zinc blende BAs, +1.2% uniaxial strain along [111] by PBE+D3 -> minimum optical phonon frequency ω_min at the Γ point (imaginary modes negative) 678.6 cm⁻¹
Au1 Li3 (Fm-3m, No. 225), +1.5% uniaxial strain along [001] by r²SCAN -> applied uniaxial stress (σ > 0 for tension) 0.119 GPa
LaPaO4 (I41/amd) by r²SCAN -> density 8.56 g/cm³, ΔE vs. competing phases 36 meV per atom, cohesion energy 7.56 eV atom⁻¹
Na3As (P63/mmc) by GGA-PBEsol (remark: doubtful: the gap is so narrow that the bands may be crossed or inverted) -> theoretical Eg^dir 0.116 eV
Co2FeO4 (R-3m) by r²SCAN -> current spin polarization P (majority minus minority) 100 %
Li2CuSb (F-43m) by HSE06 -> theoretical band gap 0.9 eV
Cd1 In2 Se4 (P-42m, No. 111), -1.2% uniaxial strain along [100] by GGA-PBEsol (remark: doubtful) -> εs 12
Br4 Eu6 O5 (P-4m2, No. 115) by GGA-PBE -> formation energy -2.5 eV atom⁻¹
Cr1 N4 Nb1 W2 (P3m1, No. 156) by AM05 -> theoretical band gap 0.0 eV
Ca2 Cd1 Mg1 (Fm-3m, No. 225) by r²SCAN, from the optical spectrum -> free-carrier plasma energy 5.76 eV
Cs2 Li1 O4 V1 (Cmc2_1, No. 36) by GGA-PBE -> formation energy -2.3 eV atom⁻¹
Al1 Mo1 Ru2 (Fm-3m, No. 225) by r²SCAN (remark: doubtful: it includes the strain energy of another functional's geometry) -> formation energy -0.3 eV atom⁻¹